LaScSiO5 (space group C2/c) / DFT-r2SCAN / volume 13 Å³ per atom
Ta8Ni3Al13 (space group R-3m) / DFT-r2SCAN / shear modulus 134 GPa / Young's modulus 322 GPa
HfZrCl8 (space group C2) / r²SCAN+rVV10 / volume 25 Å³ per atom
Ca2RhPd3Sn4 (space group P-4m2) / DFT-r2SCAN / bulk modulus 86 GPa
LaSb3Te6 (space group P21/m), fluorine substitutional on tellurium (F_Te), Wyckoff 2e, x = 0.6, y = 0.25, z = 0.92 / r²SCAN+rVV10 with HSE06 band edges / transition level above valence band (+1/0) 0.39 eV / transition level below conduction band (+1/0) 0.44 eV / transition level above valence band (0/-1) 0.40 eV / transition level below conduction band (0/-1) 0.44 eV
Zr3N2 (space group R-3c) / DFT-r2SCAN / electrons per atom (filled shells, Zr 4d) 2.7 / band centre from the Fermi level (filled shells, Zr 4d) -2.38 eV / electrons per atom (filled shells, N 2p) 4.1 / band centre from the Fermi level (filled shells, N 2p) -4.54 eV
fluorite-type radium difluoride / DFT-PBEsol / longitudinal speed of sound in a polycrystal 3.540 km/s / transverse speed of sound in a polycrystal 1.811 km/s / elastic Debye temperature 218.4 K
ScSbO3 (space group R3m) / DFT-r2SCAN / strongest Raman line 429 cm-1 / strongest Raman line percent of area 21 / strongest Raman line efficiency 190 ×10⁻⁹ per cm per sr / total Raman efficiency 910 ×10⁻⁹ per cm per sr / mean electronic permittivity 4.36
rutile titanium(IV) oxide (space group P42/mnm), shear strain of +5.4% between the [110] and [001] directions / DFT-r2SCAN / energy relative to the unstrained cell 12.12 meV/atom / shear stress 6.914 GPa
wolframite-type indium orthovanadate, vanadium vacancy (Vac_V) / DFT-HSE06 (remark: further charges may be stable) / transition level above valence band (+3/+2) 0.62 eV / transition level below conduction band (+3/+2) 2.42 eV / transition level above valence band (+2/+1) 1.10 eV / transition level below conduction band (+2/+1) 1.93 eV / transition level above valence band (+1/0) 1.43 eV / transition level below conduction band (+1/0) 1.61 eV
Fe2IrCl8 (space group Cm) / r²SCAN+U+rVV10 / electron mass (along b) 14 m_e
Pb2US4I (space group C2/m) / r²SCAN+rVV10 / volume 28 Å³ per atom
a-Si11Te57S32 (at.%) / r²SCAN+rVV10 (remark: a learned potential made the glass; the alloy has partly unmixed; its conductivities tend to be high) / Cahill-Pohl minimum thermal conductivity at 300 K 0.26 W/(m K) / Cahill-Pohl minimum thermal conductivity at high temperature 0.26 W/(m K) / longitudinal speed of sound 2.29 km/s / transverse speed of sound 1.24 km/s
RbGeP (space group Cm) / r²SCAN+rVV10 / electron mass (at 12° from the normal to the ab plane) 0.39 m_e / electron mass (at 12° from a) 0.57 m_e / electron mass (along b) 0.76 m_e
magnesium selenide (MgSe) (space group R3m) / r²SCAN+rVV10 / volume 26 Å³ per atom
CaMoNiP2 (space group I-4m2) / DFT-r2SCAN / mean interband ε2 from 800 to 2500 nm 18